DFT results

Task: estimate the PET-OMAD-S (machine-learned potential) result for RhAl (R3̄m).
Answer: unit-cell volume (hexagonal axes) 78.57 Å³ and number of atoms in the cell 6

Q: What does MACE-MPA-0+D3(BJ) (machine-learned potential) give for ZrAl₂MgO₆ (R32)?
A: The volume of the conventional unit cell (hexagonal axes) is 284.7 Å³ and the number of formula units Z is 3.

Q: What does LAK give for LaMgAuAg (R3m)?
A: The volume of the conventional unit cell (hexagonal axes) is 301.1 Å³ and the number of formula units Z is 3.

Q: What does HSE06 give for AgLiCs₂Br₂Cl₂ (Pmm2)?
A: The cell volume (8 atoms) is 266.2 Å³.

Q: What does r²SCAN give for Ag₂CaBaTe₂F₂ (P4mm)?
A: The volume of the conventional unit cell is 184.1 Å³ and the number of formula units Z is 1.

Q: What does HSE06 give for Mg₃Sc₂La (P4/mmm)?
A: The unit cell volume (Z = 1) is 155.5 Å³.

Q: What does LDA give for Ni₂ZrSb₂ (I4/mmm)?
A: The cell volume (10 atoms) is 172.0 Å³.

Q: What does r2SCAN+rVV10 give for Ga₅NiSc (P4/mmm)?
A: The volume of the conventional unit cell is 110.2 Å³, the number of formula units Z is 1 and the volume per atom is 15.75 Å³.

Q: What does PET-OMat-S (machine-learned potential) give for Ni₄RhTi (F4̄3m)?
A: The conventional cell volume is 290.4 Å³ and the number of atoms in the cell is 24.

Task: estimate the r²SCAN result for SnAuPr (P6₃/mmc).
Answer: unit cell volume (6 atoms) 156.1 Å³ and volume per atom 26.02 Å³

Task: estimate the GGA-PBE result for SnLi₂BaSe₄ (I4̄).
Answer: unit cell volume 476.3 Å³ and number of atoms in the cell 16

Task: estimate the LDA result for RbCsH₄P₂ (Pm).
Answer: conventional cell volume 175.7 Å³, number of formula units Z 1 and volume per atom 21.96 Å³

Task: estimate the GGA-PBEsol result for Sn2Ge5Si (R3m).
Answer: volume of the conventional unit cell (hexagonal axes, 24 atoms) 604.8 Å³ and volume per atom 25.20 Å³

Q: What does r2SCAN+rVV10 give for NiMg₃O₄ (Pm3̄m)?
A: The cell volume (8 atoms) is 72.96 Å³.

Q: What does rVV10 give for C10H4Sb2S2 (P21/c)?
A: The volume of the conventional unit cell is 499.3 Å³ and the number of atoms in the cell is 36.

Task: estimate the GGA-PBEsol result for LiPtH2 (R-3m).
Answer: cell volume (hexagonal axes) 100.9 Å³, number of formula units Z 3 and volume per atom 8.410 Å³

Task: estimate the r²SCAN result for LiBa4B3N6 (Im-3m).
Answer: volume of the conventional unit cell 484.2 Å³ and number of formula units Z 2

Q: What does GGA-PBEsol give for WHfO₅ (C2/m)?
A: The conventional cell volume (Z = 4) is 392.8 Å³ and the volume per atom is 14.03 Å³.

Q: What does PBE0 give for delafossite GaCuO₂ (R3̄m)?
A: The unit cell volume (hexagonal axes) is 131.8 Å³ and the number of formula units Z is 3.

Q: What does r²SCAN give for CaAgPb2O6 (Cmmm)?
A: The cell volume is 287.4 Å³ and the number of atoms in the cell is 20.

Task: estimate the r²SCAN result for YCoC2 (Amm2).
Answer: unit cell volume 95.44 Å³ and number of atoms in the cell 8

Q: What does AM05 give for InZr₂As (R3m)?
A: The cell volume (hexagonal axes, 12 atoms) is 264.5 Å³.

Q: What does revPBE+D3 give for AuCu3-type Pd₃La?
A: The unit-cell volume (Z = 1) is 70.88 Å³.

Task: estimate the GGA-PBE result for CrSeI (F4̄3m).
Answer: cell volume 1349 Å³ and number of atoms in the cell 48